Calculated properties

We ran DFT-r2SCAN on Ca6AuIn3 (#11) and found that its energy above hull is 38 meV/atom, its cohesive energy is 2.86 eV/atom, its states at Fermi level is 0.35 per eV per atom, its unenhanced Sommerfeld coefficient is 8.3 mJ/(mol K²), its density is 4.45 g/cm³ and its formation energy with spin-orbit coupling is -0.550 eV/atom.

We ran r2SCAN, quasi-harmonic to first order, at constant pressure, with the electrons' part, if any on CrZrV2O6 (#146) and found that its heat capacity at constant pressure at 300 K by r2SCAN is 190 J/(mol K).

We ran PBEsol+DMFT on VSi2C3 (#36) (lattice parameters set to MoSi2C3 values) and found that its electronic heat capacity coefficient γ is 15.270 mJ/(mol K²).

When LaAuZnIn (#216) is calculated with DFT-r2SCAN, the energy above hull is 88 meV/atom, the cohesive energy is 3.40 eV/atom, the states at Fermi level is 0.42 per eV per atom, the unenhanced Sommerfeld coefficient is 4.00 mJ/(mol K²), the density is 9.46 g/cm³ and the formation energy with spin-orbit coupling is -0.603 eV/atom.

When InAlN2 (#33) is calculated with DFT-r2SCAN, the volume at 300 K is 12.83 Å³/atom, the density at 300 K is 5.50 g/cm³, the static bulk modulus is 174 GPa, the bulk modulus at 0 K is 170 GPa, the bulk modulus at 300 K is 169 GPa and the heat capacity at constant pressure at 300 K is 69.6 J/(mol K).

We ran DFT-r2SCAN on RbUO2(NO3)3 (R-3c) and found that its vibrational entropy (50 K) is 70 J/(mol K), its vibrational entropy (100 K) is 162 J/(mol K), its vibrational entropy (200 K) is 296 J/(mol K), its vibrational entropy (298 K) is 392 J/(mol K), its vibrational entropy (600 K) is 600 J/(mol K) and its vibrational entropy (1000 K) is 781 J/(mol K).

We ran DFT-r2SCAN on HfFe2B2 (#139) and found that its energy above hull is 76 meV/atom, its cohesive energy is 6.18 eV/atom, its states at Fermi level is 0.29 per eV per atom, its unenhanced Sommerfeld coefficient is 3.35 mJ/(mol K²), its density is 9.90 g/cm³ and its formation energy with spin-orbit coupling is -0.567 eV/atom.

We ran r2SCAN+U on perovskite KNiF3 (Pm-3m) and found that its isochoric heat capacity (50 K) is 22.0 J/(mol K), its isochoric heat capacity (100 K) is 60.5 J/(mol K), its isochoric heat capacity (200 K) is 97.0 J/(mol K), its isochoric heat capacity (298 K) is 110.0 J/(mol K), its isochoric heat capacity (600 K) is 120.5 J/(mol K) and its isochoric heat capacity (1000 K) is 123.0 J/(mol K). As measured, KNiF3 (Pm-3m) has a heat capacity of 114.2 J/(mol K) (cubic perovskite, 298 K).

We ran PET-MAD, harmonic, at constant volume, on a structure that the potential relaxed and DFT didn't on BaBiSbSe2 (#11) and found that its harmonic heat capacity at 298 K by a learned potential is 122.0 J/(mol K).

We ran DFT-r2SCAN on A15 Ta3Sn and found that its specific heat at 300 K is 0.152 J/(g K) and its electrons part of heat capacity is 2.8 J/(mol K).

We ran DFT-r2SCAN on HfMoGa (Imma) and found that its energy above hull is 60 meV/atom, its cohesive energy is 5.31 eV/atom, its states at Fermi level is 0.62 per eV per atom, its unenhanced Sommerfeld coefficient is 4.38 mJ/(mol K²), its density is 11.05 g/cm³ and its formation energy with spin-orbit coupling is -0.365 eV/atom.

We ran r2SCAN+rVV10 on leiteite zinc metaarsenite (ZnAs2O4) and found that its isochoric heat capacity (50 K) is 30.1 J/(mol K), its isochoric heat capacity (100 K) is 64.4 J/(mol K), its isochoric heat capacity (200 K) is 108.5 J/(mol K), its isochoric heat capacity (298 K) is 133.7 J/(mol K), its isochoric heat capacity (600 K) is 161.7 J/(mol K) and its isochoric heat capacity (1000 K) is 169.4 J/(mol K).

We ran DFT-r2SCAN on K3MnCr2Se6 (#12) and found that its energy above hull is 37 meV/atom, its cohesive energy is 3.41 eV/atom, its states at Fermi level is 0.29 per eV per atom, its unenhanced Sommerfeld coefficient is 8.0 mJ/(mol K²) and its density is 4.35 g/cm³.

When La6SeCl8 (#148) is calculated with r2SCAN+rVV10, the energy above hull is 62 meV/atom, the cohesive energy is 4.87 eV/atom, the states at Fermi level is 0.49 per eV per atom, the unenhanced Sommerfeld coefficient is 17.2 mJ/(mol K²) and the density is 4.78 g/cm³.

We ran PET-OMAD-S (machine-learned potential) on BaMgSbF (#129) and found that its lowest optical phonon at the zone centre (negative if imaginary) is 59.30 cm⁻¹, its mean linear thermal expansion coefficient at 300 K is 21.63 10⁻⁶/K, its mean Grüneisen parameter at 300 K is 1.593, its heat capacity at constant pressure at 300 K is 97.80 J/(mol K) and its entropy at 298.15 K is 150.36 J/(mol K).

We ran harmonic phonons in HSE06 (as a correction to r2SCAN's) on zircon-type ZrSiO4 and found that its ratio of the lowest phonon gap's upper edge to its lower (1 if there is no gap) by HSE06 is 1.06, its zero-point energy by HSE06 is 89.4 meV per atom, its vibrational entropy at 298 K by HSE06 is 84.6 J/(mol K) and its harmonic heat capacity at 298 K by HSE06 is 98.4 J/(mol K). Measurements on it find a standard entropy of 84 J/(mol K) (zircon, 298 K) and a heat capacity of 98.4 J/(mol K) (zircon, 298 K).